Calculations on Ba3ScMn2O9 in P-3m1 with r2SCAN (remark: not the ground state) yield a unit cell volume of 191.3 Å³ and a number of atoms in the cell of 15. Calculations on InGa5Se5S in Cm, no. 8 with HSE06+D3 yield a cell volume V of 608.2 Å³ and a number of atoms in the cell of 24. With LDA, we obtain for CSi3 in P3m1, no. 156 a unit cell volume of 56.57 Å³, a number of atoms in the cell of 4 and a volume per atom of 14.14 Å³. Calculations on tantalum trialuminide (TaAl3) in Fm-3m, no. 225 with PBEsol yield a conventional cell volume of 258.2 Å³ and a number of formula units Z of 4. Calculations on PtPd2Ga in P4/mmm with LDA yield a cell volume V of 56.50 Å³ and a number of atoms in the cell of 4. Calculations on Pt2Te3 in P21/m with optB86b-vdW yield a cell volume (Z = 2) of 249.2 Å³. With BEEF-vdW, we obtain for BaCd2Ge2 in Fmmm, no. 69 a unit cell volume (20 atoms) of 533.4 Å³ and a volume per atom of 26.67 Å³. With r2SCAN, we obtain for RbAgC2 in P4/mmm a volume of the conventional unit cell of 107.0 Å³, a number of formula units Z of 1 and a volume per atom of 26.76 Å³. With r2SCAN, we obtain for CaRhP in P-6m2, no. 187 a conventional cell volume (Z = 1) of 58.34 Å³ and a volume per atom of 19.45 Å³. With EAM (force field), we obtain for CuAl3 in Pm-3m, no. 221 a unit cell volume (4 atoms) of 54.86 Å³ and a volume per atom of 13.71 Å³. Calculations on Pd3Au2Sn8 in Cmmm, no. 65 with r2SCAN yield a conventional cell volume (Z = 2) of 593.8 Å³. Calculations on RbIrS2 in R3m, no. 160 with PET-OMAD-S (machine-learned potential) yield a unit cell volume (hexagonal axes) of 248.5 Å³ and a number of atoms in the cell of 12.